First-principles data

Crystal; Symmetry; System; Theory; Remark; Result
vanadium tungsten boride (VW3B4); Pmm2, #25; -; r2SCAN; -; "bare conduction-electron plasma energy E_p 6.24 eV; smallest principal Drude plasma energy ħω_p 5.68 eV; plasmonic quality factor −ε_1/ε_2 at 633 nm 0.15; solar absorptivity of the opaque material 36 %; light transmittance τ_v of a 10 nm layer 23 %; bandwidth of hyperbolic dispersion 0.00 eV"
Sc2OsZn; P4/mmm; -; r2SCAN; -; "scandium 3d occupation number per atom 2.0; occupied Sc 3d band center relative to the Fermi level -1.92 eV; osmium 5d occupation number per atom 7.2; occupied Os 5d band center relative to the Fermi level -2.08 eV; zinc 3d occupation number per atom 9.9; occupied Zn 3d band center relative to the Fermi level -7.23 eV"
intermetallic VCrRh6; P-6m2, #187; -; r2SCAN; -; "d(log moment)/d(log volume) 1.88; bulk modulus 256 GPa"
sodium zinc phosphate; P21/c, #14; Zn_Na, in the growth that favours it most; r2SCAN with HSE06 band edges; -; "formation energy in the +1 charge state with the Fermi level at the valence band maximum -2.97 eV; formation energy in the 0 charge state with the Fermi level at the valence band maximum 1.80 eV; formation energy in the -1 charge state with the Fermi level at the valence band maximum 6.66 eV"
Ta2Pt3S8; Pbam; -; r2SCAN; -; cohesive energy E_c including the spin-orbit interaction 5.01 eV/atom
alpha-rhombohedral boron; -; Ni_B (7-fold site), 1 in 48; PBEsol+DMFT; -; "largest local d moment surviving at long times in the paramagnet 0.134 Bohr magnetons; maximum instantaneous local moment of a d shell 1.047 Bohr magnetons"
NaH(100)/AlGaN2(100) [wurtzite (11-20)]; -; -; r2SCAN+rVV10 with HSE06 band edges; -; "valence band offset of NaH with respect to AlGaN2 -1.64 eV; conduction band offset of NaH with respect to AlGaN2 -1.13 eV"
calcium tin selenide (CaSn5Se6); C2/m, #12; holes; r2SCAN with spin–orbit coupling; The undoped crystal's own electrons and holes change the coefficient by 10 μV/K or more up to 10¹⁹ per cm³ at 600 K and up to 10¹⁹ at 900 K, and the second set's often at heavier doping and lower temperature too. Those values hang on the gap, and on giving electrons and holes the same relaxation time. r2SCAN usually makes a gap too narrow. HSE06 gives these bands a gap of 0.35 eV; "largest ratio of power factor to scattering time at room temperature 9.9 ×10¹⁰ W/(m K² s); largest ratio of power factor to scattering time at 600 K 31 ×10¹⁰ W/(m K² s); largest ratio of power factor to scattering time at 900 K 55 ×10¹⁰ W/(m K² s)"
SnZnCu2SeS3; P1, #1; -; HSE06 with spin–orbit coupling; -; "undoped thermopower S at 600 K with relaxation time inversely proportional to the DOS -964 μV/K; undoped thermopower S at 900 K with relaxation time inversely proportional to the DOS -635 μV/K"
Pd6GeSb2; P-62m, #189; -; r2SCAN; -; bulk elastic modulus 141 GPa
Zn-In-Ga-Sn-O glass (cation ratio Zn:In:Ga:Sn = 57:18:17:8); -; -; r2SCAN; a learned potential made the glass; total dielectric constant (electronic + ionic) 13.636
intermetallic MgPdAg2; P4/mmm, #123; -; r2SCAN; -; N(E_F) 0.24 per eV per atom
scandium titanium niobium nitride (ScTi2NbN4); Cmmm, #65; -; r2SCAN; -; average volume per atom 10.2 Å³ per atom
intermetallic TaFePtPd; I-4m2, #119; -; HSE06; -; lowest Γ-point phonon frequency excluding acoustic modes (imaginary reported as negative) 98.41 cm-1
Y8Sb3PTe4; R-3m, #166; -; r2SCAN+rVV10; -; "average QTAIM charge of Y 1.71 e; average QTAIM charge of Sb -1.88 e; average QTAIM charge of P -2.14 e; average QTAIM charge of Te -1.47 e"
Y3SbTe2; P-3m1, #164; -; PBEsol; -; electrical resistivity at 300 K 31.2 μΩ·cm
CoSe; -; sheet, two layers, parallel, Se over a hollow; HSE06; -; DOS near E_F (about ±0.2 eV) 0.532 states/eV per atom
intermetallic ZrNb2Mo2; -; (001) film, about 9 Å thick (on the ordered crystal's own axes), with Cr for the outermost Mo; r2SCAN; -; "DOS near E_F (about ±0.2 eV) 0.901 states/eV per atom; spin polarization P close to the Fermi level -11.50 %; highest spin moment of any atom 3.367 Bohr magnetons"
intermetallic Sc2IrGa3; P63/mmc, #194; -; r2SCAN; -; "11 component of the elastic stiffness tensor in Voigt notation 223 GPa; 12 component of the elastic stiffness tensor in Voigt notation 70.2 GPa; 13 component of the elastic stiffness tensor in Voigt notation 86.8 GPa; 33 component of the elastic stiffness tensor in Voigt notation 276 GPa; 44 component of the elastic stiffness tensor in Voigt notation 114 GPa"
zinc manganese selenide (Zn4MnSe5); I-4, #82; -; r2SCAN+rVV10; -; maximum spin moment within an atomic sphere 4.27 Bohr magnetons
bismuth aluminum fluoride (BiAlF6); R-3, #148; -; r2SCAN; -; "lowest Γ-point phonon frequency excluding acoustic modes (imaginary reported as negative) 122.8 cm-1; orientationally averaged electronic relative permittivity ε_r,∞ 2.413; isotropically averaged refractive index n(λ → ∞) 1.553; double refraction (n_e − n_o) 0.006"
lithium strontium germanide (LiSr2Ge3); Fmmm, #69; -; HSE06 with spin–orbit coupling; -; "intrinsic σ/τ along the a axis at room temperature 68 ×10¹⁸ per Ω m s; intrinsic σ/τ along the a axis at 600 K 71 ×10¹⁸ per Ω m s; intrinsic σ/τ along the a axis at 900 K 75 ×10¹⁸ per Ω m s; intrinsic σ/τ along b at room temperature 36 ×10¹⁸ per Ω m s; intrinsic σ/τ along b at 600 K 37 ×10¹⁸ per Ω m s; intrinsic σ/τ along b at 900 K 39 ×10¹⁸ per Ω m s"
intermetallic Ca2Pt; Pnma, #62; -; r2SCAN; -; heat of formation -0.81 eV/atom
Mg5HfAu6; Immm; -; r2SCAN; -; "hafnium 5d occupation number per atom 3.4; occupied Hf 5d band center relative to the Fermi level -3.09 eV; gold 5d occupation number per atom 9.7; occupied Au 5d band center relative to the Fermi level -5.18 eV"
intermetallic LaTiPt2Zn; I-4m2, #119; -; r2SCAN; -; "reflectivity for light of wavelength 450 nm 44 %; reflectivity for light of wavelength 550 nm 48 %; reflectivity for light of wavelength 633 nm 55 %; reflectivity for light of wavelength 650 nm 54 %"
Cu2NdLa3Ba2O10; Amm2, #38; -; r2SCAN+rVV10; -; bulk elastic modulus 130 GPa
K3PuO4(OH)2·2H2O; P21/c, #14; -; r2SCAN; -; "11 component of the elastic stiffness tensor in Voigt notation 50.0 GPa; 12 component of the elastic stiffness tensor in Voigt notation 19.1 GPa; 13 component of the elastic stiffness tensor in Voigt notation 27.8 GPa; 22 component of the elastic stiffness tensor in Voigt notation 57.6 GPa; 23 component of the elastic stiffness tensor in Voigt notation 20.2 GPa; 33 component of the elastic stiffness tensor in Voigt notation 68.7 GPa"
YAg4In; F-43m; -; LDA; doubtful: it includes the strain energy of another functional's geometry; heat of formation -0.27 eV/atom
intermetallic Rh3In; Pm-3m, #221; -; HSE06; -; lowest Γ-point phonon frequency excluding acoustic modes (imaginary reported as negative) 136.2 cm-1
ordered PbZr0.25Ti0.75O3(110); I4mm, #107; terminated by a half layer of O over Pb2ZrTiO2, from the bulk band edges; HSE06; -; surface electron affinity (EA) 2.46 eV
calcium yttrium oxide (CaY2O2); I4/mmm, #139; -; r2SCAN+rVV10, from the optical spectrum; -; ħω_p (Drude) 3.13 eV
β-(Al0.125Ga0.875)2O3/β-(In0.125Ga0.875)2O3 interface, strained to β-(Al0.125Ga0.875)2O3 (001); -; -; a dielectric-dependent hybrid with spin–orbit coupling; -; "conduction band offset of β-(In0.125Ga0.875)2O3 with respect to β-(Al0.125Ga0.875)2O3 -0.395 eV; computed band gap of β-(Al0.125Ga0.875)2O3 5.297 eV; computed band gap of β-(In0.125Ga0.875)2O3 4.898 eV"